With PBEsol, we obtain for LaAg3Au in Imm2 a theoretical electronic band gap of 0.00 eV.
Calculations on a nickel vacancy defect in SrNiF6 (strontium nickel fluoride) in No. 166 with r2SCAN with HSE06 band edges (remark: further charges may be stable) yield an E(2-/4-) - E_VBM of 3.87 eV and an E_CBM - E(2-/4-) of 0.07 eV.